| crystal | functional | result |
|---|---|---|
| P-4m2 AlInP2(100) [zincblende (110)] on P4mm PbTiO3(100) | r2SCAN+rVV10 with HSE06 band edges | valence offset (film less substrate) 1.42 eV; conduction offset (film less substrate) 0.752 eV |
| BaSrTi2O6(110) [perovskite (100)]/KZnF3(100) interface | r2SCAN+rVV10 with HSE06 band edges | valence offset (film less substrate) 2.13 eV; conduction offset (film less substrate) -0.938 eV |
| F-43m BeSe(100) on P63mc BeO(10-10) | r2SCAN+rVV10 with HSE06 band edges | valence offset (film less substrate) 3.90 eV; conduction offset (film less substrate) -2.36 eV |
| R3c LiTaO3(11-20) on P63/mmc LiO(11-20) | r2SCAN+rVV10 with HSE06 band edges | valence offset (film less substrate) -0.641 eV; conduction offset (film less substrate) 0.241 eV |
| MgCl2(0001)/MgH2(110) interface | r2SCAN+rVV10 with HSE06 band edges | valence offset (film less substrate) -1.90 eV; conduction offset (film less substrate) 0.223 eV |
| MgAl2Se4(0001)/rhombohedral LaAlO3(0001) interface | r2SCAN+rVV10 with HSE06 band edges | valence offset (film less substrate) 1.52 eV; conduction offset (film less substrate) -1.77 eV |
| Y2Si2O7(110)/MgV2O6(001) interface | r2SCAN+rVV10 with HSE06 band edges | valence offset (film less substrate) 0.13 eV; conduction offset (film less substrate) 2.76 eV |
| KMgF3(110)/RbLaO2(10-14) interface | r2SCAN+rVV10 with HSE06 band edges | valence offset (film less substrate) -5.03 eV; conduction offset (film less substrate) 0.0227 eV |
| PbS(110)/Y2O3(110) interface | r2SCAN+rVV10 with HSE06 band edges | valence offset (film less substrate) 2.30 eV |
| R-3 CaSnF6(11-20) on Fm-3m PbS(100) | r2SCAN+rVV10 with HSE06 band edges | valence offset (film less substrate) -7.21 eV |
| R-3m Ba2NF(0001) on P63/mmc WSe2(0001), fit 2 | r2SCAN+rVV10 with HSE06 band edges | valence offset (film less substrate) 0.768 eV; conduction offset (film less substrate) 1.19 eV |
| CuAlS2(101)/BiO2(100) interface | r2SCAN+rVV10 with HSE06 band edges | valence offset (film less substrate) 1.49 eV; conduction offset (film less substrate) 2.31 eV |
| YF3(101)/rhombohedral InSe(0001) interface | r2SCAN+rVV10 with HSE06 band edges | valence offset (film less substrate) -4.80 eV; conduction offset (film less substrate) 4.39 eV |
| CuInS2(110)/HfGeTe4(010) interface | r2SCAN+rVV10 with HSE06 band edges | valence offset (film less substrate) -0.59 eV; conduction offset (film less substrate) -0.06 eV |
| PdSe(110)/SnO2(110) interface | r2SCAN+rVV10 with HSE06 band edges | valence offset (film less substrate) 2.39 eV; conduction offset (film less substrate) 0.447 eV |
| CaPtF6(01-12)/monoclinic HfZrO4(102) [ferroelectric hafnia (210)] interface | r2SCAN+rVV10 with HSE06 band edges | valence offset (film less substrate) -1.19 eV; conduction offset (film less substrate) -2.27 eV |